Calculated properties

GeSi3O8 [C2] / rigid-ion Morse (force field) / unit cell volume 347.8 Å³ / number of formula units Z 2